DFT results

At the DFT-r2SCAN level, Cs3RbS2 in P-4m2 shows a hole effective mass (harmonic mean over directions) of 2.246 mₑ.

At the r²SCAN+D4 level, Ba2MgAlBO6 in R3m shows a hole effective mass (harmonic mean over directions) of 1.295 mₑ and a maximum zone-centre phonon frequency ω_max of the modelled cell of 1163 cm⁻¹.

According to r²SCAN+D3(BJ)+SOC, C20H16Br2 in P-1, triclinic (external pressure of 4.5 GPa) (remark: doubtful) has a hole effective mass (harmonic mean over directions) of 2.014 mₑ.

According to rVV10, C6Cl2N4S2 in P21/c (at 4 GPa) has a hole effective mass (harmonic mean over directions) of 2.586 mₑ.

According to DFT-r2SCAN, BeCN2 in I-42d, tetragonal (biaxial ε∥ = +1.5%, (001) plane) has a hole effective mass (harmonic mean over directions) of 1.844 mₑ, a strain-induced change in total energy of 1.229 meV atom⁻¹ and a mean in-plane stress (negative in compression) of 1.789 GPa.

At the MGGAC level, CS2 in Pnma, orthorhombic shows a hole effective mass (harmonic mean over directions) of 2.330 mₑ.

At the DFT-r2SCAN level, NaBiTi2O6 in R3 (-1.2% biaxial strain in the (0001) plane) shows a hole effective mass (harmonic mean over directions) of 2.259 mₑ, a strain-induced change in total energy of 3.865 meV atom⁻¹ and a mean in-plane stress (negative in compression) of -4.196 GPa.

According to r²SCAN+D3(BJ), CH4N2Te in Pnma, orthorhombic (remark: doubtful) has a hole effective mass (harmonic mean over directions) of 1.921 mₑ.

According to DFT (LDA), GaBN2 in P-6m2 (remark: doubtful) has a hole effective mass (harmonic mean over directions) of 0.523 mₑ.

According to r²SCAN+D3(BJ)-ATM, Mg2Zn2OTe3 in Cm, monoclinic has a hole effective mass (harmonic mean over directions) of 0.291 mₑ.

According to DFT-HSE06, Ta4Os2NiPdSn4 in I-4, tetragonal (biaxial ε∥ = +3%, (001) plane) (remark: doubtful) has a hole effective mass (harmonic mean over directions) of 0.992 mₑ.

At the DFT-PBEsol level, ordered Mg0.5Zn0.5S0.25Se0.75 in R3m, rhombohedral (fixed Cd2Zn2SSe3 cell) shows a hole effective mass (harmonic mean over directions) of 0.379 mₑ.